First-principles data

Crystal & Symmetry & Case & Functional & Result \\
\hline
(117)-oriented Co$_{2}$IrPd$_{4}$ surface & Amm2, no. 38 & slab: large & DFT (r2SCAN) & ΔE_H$_{2}$O* (r2SCAN) -0.56 eV; ΔE_NH$_{3}$* (r2SCAN) -1.15 eV; r²SCAN relative adsorption energy ΔΔE_ads(H$_{2}$O − NH$_{3}$) 0.59 eV \\
Zr2Ti2IrCu & P4/mmm & 1 + 1 superlattice & hybrid DFT (HSE06) & calculated bandgap energy 0.00 eV \\